DFT results

Formula	Space group	System	Method	Remark	Result
C15 TiCo2	-	-	DFT (r2SCAN)	-	volumetric mass density 7.36 g/cm^3; energy above the convex hull of competing phases 48 meV/atom; cohesive energy 4.94 eV/atom; DOS(EF) 0.72 per eV per atom
ZrSe3(001) [P2_1/m] covered by SrMg2Sb2(10-11) [P-3m1]	-	-	r2SCAN+rVV10	-	work of separation per unit area 0.53 J m⁻²; shortest interfacial contact distance 2.69 Å
La2I3Cl3	P-6, No. 174	-	r2SCAN+rVV10 shifted to the HSE06 gap	-	direct absorption edge (α = 1 μm⁻¹) 3.91 eV; calculated absorption threshold measured from the band-gap energy 0.06 eV; direct absorption edge (α = 10 μm⁻¹) 4.17 eV; 589 nm absorption coefficient due to k-conserving transitions 0.00 per μm; ideal PCE at 0.5 μm absorber thickness (direct transitions only) 0.1 %
CaAgCrCl6	P-31c, No. 163	-	r2SCAN+U	-	electron eff. mass (ab plane) 4.6 m0; effective mass of electrons along the crystallographic c axis 1.8 m0
Ce2CdO2Se2	P4_2/nmc, No. 137	at T = 300 K	DFT (r2SCAN)	-	median vg of heat-carrying phonons along the direction of lowest κ 1.9 km/s; median phonon lifetime (heat-carrying modes, minimum-κ direction) 56 ps
NaPu2Br6	R3, No. 146	-	r2SCAN+U	-	energy separation between the spin-up and spin-down valence band maxima 3.22 eV; CBM offset between the two spin channels 1.89 eV
TmNi2Si2	I4/mmm, No. 139	-	DFT (r2SCAN)	-	mean Tm Bader volume 14.3 Å³; mean Ni Bader volume 13.7 Å³; mean Si Bader volume 15.2 Å³
Pd2CoNiSn8	I4/mmm	-	vdW-DF-cx	doubtful: it includes the strain energy of another functional's geometry	ΔE_mix vs. P4/mmm PdNiSn4 and P4/mmm PdCoSn4 1.114 meV/atom